Simulation summary

monoclinic Hf3TeCl7 in Cm | r2SCAN+rVV10 | Te-site V_zz -7.74 ×10²¹ V/m² | tellurium electric field gradient (EFG) asymmetry parameter 0.70
orthorhombic C5H9NO2 in P212121 | r2SCAN+rVV10 | H–N nearest-neighbor distance 1.04 Å | C–H nearest-neighbor distance 1.09 Å | C–O nearest-neighbor distance 1.25 Å
rhombohedral Al3In2P5 in R3m, (10-10)-plane biaxial strain: +0.75% | GGA-PBEsol | calculated smallest direct gap 1.396 eV
cubic CdS (110)/BaSnO3 (110) interface | r2SCAN+rVV10 with HSE06 band edges | band offset VBM(CdS) − VBM(BaSnO3) 1.30 eV | band offset CBM(CdS) − CBM(BaSnO3) 0.825 eV